r2SCAN predicts that TiMnO4 (space group #14) (+1% biaxial strain in the (001) plane) has a volume per atom of 10.0 Å3/atom.

r2SCAN predicts that MgIn2N2 (space group #166) has a max. phonon frequency of 570 cm^-1, a frequency of the highest longitudinal optical (LO) mode at the Γ point of 547 cm^-1, a ⟨ωph⟩ of 287 cm^-1, a Debye temp. (from avg. phonon frequency) of 551 K, a width of the largest phonon bandgap of 0 cm^-1 and a zero-point energy of 53.4 meV per atom.

r2SCAN gives Y2Ni3AgGe4 (space group #115) a mean Bader effective charge QB of Y of 1.74 e, a mean Bader effective charge QB of Ni of -0.50 e, a mean Bader effective charge QB of Ag of -0.43 e and a mean Bader effective charge QB of Ge of -0.39 e.

r2SCAN gives BaGeTeO6 (space group #188) an electron DOS mass mde of 0.52 m_0, an effective density of states in the conduction band at 300 K of 9.3e+18 per cm³, a gap to the next-higher conduction band of 0.49 eV, a mh of 2.4 m_0, a hole density-of-states effective mass of 3.8 m_0 and a Nv at 300 K of 1.9e+20 per cm³.

r2SCAN gives SrMgRh2Ga2 (space group #164) a hyperbolic spectral bandwidth Δ(ħω) of 0.00 eV and an avg. Im ε_inter for λ from 800 to 2500 nm of 34.

r2SCAN+rVV10 gives R-3 Y6WO12 (10-11) on top of Pnma SrCO3 (100) a separation work of 0.979 J/m², a minimum atom–atom distance between film and substrate of 2.27 angstrom and an interface dipole of -0.0525 eV.

r2SCAN gives Ca2Pd4CuAs3 (space group #115) a mean Bader effective charge QB of Ca of 1.46 e, a mean Bader effective charge QB of Pd of -0.46 e, a mean Bader effective charge QB of Cu of 0.08 e and a mean Bader effective charge QB of As of -0.38 e.

r2SCAN predicts that Ti4Mn3Pt (space group #47) has a small-sphere absorption in water over the 400–700 nm range of 9.9 μm²/μm³ and a small-sphere absorption in water over the 700–1350 nm range of 4.0 μm²/μm³.

r2SCAN gives Er2O2Se (space group #164) (at 300 K) a phonon frequency below which 50% of the heat is carried of 84 cm^-1 and a phonon frequency below which 90% of the heat is carried of 140 cm^-1.

r2SCAN predicts that BaPtWO6 (space group #149) has a mean Bader effective charge QB of Ba of 1.72 e, a mean Bader effective charge QB of Pt of 1.64 e, a mean Bader effective charge QB of W of 3.11 e and a mean Bader effective charge QB of O of -1.08 e.

r2SCAN+rVV10 predicts that C8H24MnN2Se10Sn4 (space group I-4) has a B/G ratio of 1.96, a longitudinal wave velocity of 2.72 km/s, a speed of sound (transverse waves) of 1.50 km/s, a Debye velocity of 1.67 km/s, a Debye temperature (ΘD) of 201 K and a minimum lattice thermal conductivity κ_min of 0.52 W/m·K.

MS0 predicts that MnGeTe4 (space group #12) has a net magnetic moment μ of 0.44 Bohr magnetons per atom.

r2SCAN gives L12 CrPt3 (space group Pm-3m) (+0.75% biaxial strain in the (001) plane) a mean density of states in a window of roughly ±0.2 eV centred on EF of 1.262 states/eV per atom, an avg. Fermi velocity vF of 3.075 10⁵ m/s, a degree of spin polarisation around EF of 50.34 %, a max. atomic spin moment ms of 3.201 μ_B, a strain energy Es of 1.529 meV per atom and a mean biaxial stress (tension positive) of 2.170 GPa. As measured, unstrained CrPt3 (Pm-3m) has an ordered moment of 2.22 μB (for Cr, 300 K, ordered alloy).

r2SCAN+U predicts that RbFeCl3 (space group C2/c) has a specific heat capacity at constant volume cV (T = 298 K) of 0.482 J g⁻¹ K⁻¹.

r2SCAN+SOC predicts that La5ZnPb3 (space group P63/mcm) has a mean density of states in a window of roughly ±0.4 eV centred on EF of 1.050 states/eV per atom.

HSE06 predicts that Mn2FeSn (space group #216) has a lowest Γ-point phonon frequency excluding acoustic modes (imaginary reported as negative) of 121.7 cm^-1.

PBEsol predicts that a vanadium atom occupying a Nb lattice site in TaNb2W4Mo (space group #47) (1 in 8) has a substitution energy E_sub of 0.07 eV.

r2SCAN gives Sr2MgIn12 (space group P4/nbm) a mean Bader basin volume V_Bader of Sr of 22.6 Å^3, a mean Bader basin volume V_Bader of Mg of 7.2 Å^3 and a mean Bader basin volume V_Bader of In of 31.0 Å^3.

r2SCAN predicts that Nd3ReO7 (space group Cmcm) has a molecular-field ordering temperature without the contribution of the 4f moments of 296 K and a Curie-Weiss temperature ΘCW (4f moments not included) of -260 K.

rVV10 predicts that a sheet of RhPCl2 (space group P3m1) (1 layer) has a cleavage energy of 0.35 J/m².

r2SCAN predicts that La2MnIr3As4 (space group #115) has a minimum iridium–arsenic bond distance d_min of 2.46 angstrom, a minimum manganese–arsenic bond distance d_min of 2.58 angstrom and a minimum lanthanum–arsenic bond distance d_min of 3.27 angstrom.

r2SCAN gives NiPt6Sn (space group P4/mmm) a volume per atom of 15.4 Å3/atom.

r2SCAN shifted to the HSE06 gap predicts that BaNb2O6 (space group P-31m) has an index of refraction at 589 nm for light polarized perpendicular to the c-axis of 2.08 and a refractive index along the c axis at 589 nm of 1.99.

r2SCAN gives Ti3TaC2As2 (space group #156) a formation energy of -0.95 eV/atom.

r2SCAN predicts that ScMgInSn (space group Pmmm) has an elastic constant C44 of 37.3 GPa, an elastic constant C55 of 23.3 GPa and an elastic constant C66 of 27.1 GPa.

r2SCAN+rVV10 with HSE06 band edges predicts that the S(i) defect in 2H-SnS2 (space group #164) (in the growth that favours it most) (remark: further charges may be stable) has a defect formation energy at the valence band maximum (q = +4) of -2.59 eV, a defect formation energy at the valence band maximum (q = +3) of -1.75 eV, a defect formation energy at the valence band maximum (q = +2) of -0.94 eV, a defect formation energy at the valence band maximum (q = +1) of 0.40 eV and a defect formation energy at the valence band maximum (q = 0) of 1.30 eV.

LDA predicts that CdPbSeTe (space group #129) (remark: doubtful: it includes the strain energy of another functional's geometry) has a formation energy of -0.29 eV/atom.

r2SCAN gives Sr4In3Si (space group #25) a 5s orbital population per In atom (occupied states) of 1.4, an occupied In 5s band center relative to the Fermi level of -5.23 eV, a 5p orbital population per In atom (occupied states) of 2.8, an occupied In 5p band center relative to the Fermi level of -1.45 eV, a 3p orbital population per Si atom (occupied states) of 3.7 and an occupied Si 3p band center relative to the Fermi level of -1.50 eV.

r2SCAN predicts that Sr2CuAg4Al5 (space group Amm2) has a Drude plasma energy ħΩ_p of 3.07 eV, an rms electron group velocity at EF of 5.05 ×10⁵ m/s, an electrical resistivity times electron MFP of 28.1 ×10⁻¹⁶ Ω m², a ħω_p,min of 3.00 eV, a maximum plasma frequency of 3.14 eV and a figure of merit ρλ along the optimal transport axis of 26.2 ×10⁻¹⁶ Ω m².

r2SCAN+rVV10 predicts that I4/mcm CuAl2(211) on Pm-3m Ba3SnO(100) has a separation work of 1.46 J/m², a minimum atom–atom distance between film and substrate of 1.82 angstrom and a contact potential difference Φ(CuAl2) − Φ(Ba3SnO) of 1.63 eV.

r2SCAN+rVV10 predicts that Li2Sn(OH)6·2H2O (space group #14) has an elastic constant C11 of 102 GPa, an elastic constant C12 of 18.2 GPa, an elastic constant C13 of 39.7 GPa, an elastic constant C22 of 90.6 GPa, an elastic constant C23 of 18.5 GPa and an elastic constant C33 of 98.9 GPa.

r2SCAN+rVV10 gives KTl2VS4 (space group #31) a vanadium electric field gradient (Vzz) of 2.05 ×10²¹ V/m², an electric field gradient asymmetry η at the vanadium nucleus of 0.35, an abs(CQ) for V of 2.57 MHz and a highest ν_NQR(V) of 0.544 MHz.